Simulation summary

compound; symmetry; functional; remark; result
RbHgSeBr; C2221; r²SCAN+rVV10; -; total spin moment 0.00 μB per formula unit
tetragonal NiCoS2; P-4m2; DFT-HSE06; not the ground state; total magnetic moment 2.89 μB per formula unit